| Formula | Symmetry | Method | r2SCAN+U BTE phonon MFP at 50% thermal conductivity accumulation at 300 K [nm] | 4-phonon to total scattering rate ratio τ_4ph⁻¹/τ_tot⁻¹ for heat-carrying modes (phonon BTE, r2SCAN+U, 300 K) [%] |
|---|---|---|---|---|
| CaVO2 | R-3m | r²SCAN+U | 50.5 | 5.3 |
| SnV3O8 | P1 | r²SCAN+U | 52.7 | 2.0 |